r2SCAN+U predicts that KBa4U3O12 (Im-3m) has a volume of 17.6 Å³/atom. r2SCAN predicts that the thallium/α-Ga2O3(11-20) interface has an interface energy of 1.41 J/m². r2SCAN gives Ag6Au5Sb (C2/m) a unscreened plasma energy of free electrons of 6.01 eV, a least unscreened plasma energy over polarisations of 5.96 eV, a plasmonic quality −ε1/ε2 at 633 nm of 1.5, a sunlight absorbed by an opaque piece of 23 %, a daylight through a 10 nm film of 34 % and a width of hyperbolic range of 0.00 eV. r2SCAN predicts that LaPt4Al3 (R-3m) (remark: metallic, and in good metals electrons carry most of the heat) has a bulk over shear modulus of 2.31, a longitudinal sound speed of 4.37 km/s, a transverse sound speed of 2.29 km/s, a mean sound speed of 2.56 km/s, a Debye temperature of 292 K and a minimum lattice thermal conductivity of 0.73 W/(m K). r2SCAN shifted to the HSE06 gap gives Li2InGaS4 (I-4) a refractive index at long wavelengths of 2.16, an electronic permittivity of 4.67, a refractive index at 589 nm of 2.25, a birefringence at long wavelengths of 0.010, a birefringence at 589 nm of 0.015 and a Abbe number of 18. r2SCAN predicts that Fe13Ge3 (Pm-3m) has a magnetic moment of 2.09 μB/atom. r2SCAN predicts that Rh3AgZn4 (P4/mmm) has a bulk modulus of 172 GPa. r2SCAN gives Ba6ZnRu2O12 (C2/m) (for T = 300 K) a lattice thermal conductivity (a) of 3.5 W/(m K), a lattice thermal conductivity (b) of 4.0 W/(m K) and a lattice thermal conductivity (c) of 3.8 W/(m K). r2SCAN gives TiMnAl6 (P4/mmm) a reflectance (450 nm) of 58 %, a reflectance (550 nm) of 60 %, a reflectance (633 nm) of 56 % and a reflectance (650 nm) of 55 %. PBEsol+DMFT predicts that a N atom occupying an O lattice site (N_O) (next to 4 Sr) in Sr2Ru2O7 (I41/amd) (on 1 of 28 sublattice sites) has a largest lasting moment of a d shell in the paramagnet of 1.719 μB and a largest instantaneous moment of a d shell of 2.266 μB. r2SCAN+rVV10 gives iron(110) on indium tantalate (010) (remark: this method failed a lab check: a work of adhesion's change between two substrates) a work of separation of 2.16 J/m², a work of adhesion (at most twice the metal's surface energy) of 2.16 J/m² and a contact angle of 104 degrees. r2SCAN + SOC gives RbAgPtF6 (P312) a valence spin splitting of 36 meV and a conduction spin splitting of 59 meV.